Formula, Space group, Method, Remark, Result, experiment
AgHf4S8, F-43m, r²SCAN, -, "unscreened Drude plasma energy 2.26 eV; energy of the lowest-lying plasmon 0.86 eV; width of the transparent region above the plasmon frequency 0.40 eV; opaque-surface solar absorptance α_sol 74 %; visible transmittance T_vis at a film thickness of 10 nm 72 %; mean ε2 over 800–2500 nm (interband only, no Drude term) 1.3", -
PbVWO6, C2, r²SCAN+U, -, CBM effective mass 5.00 m0, -
W2CrSi2C5, P3m1, DFT-LDA, doubtful: it includes the strain energy of another functional's geometry, ΔE_f 0.35 eV atom⁻¹, -
chalcopyrite copper indium telluride, -, HSE, -, calculated band-gap energy 1.02 eV, "band gap = 0.95 eV (chalcopyrite, 298 K)"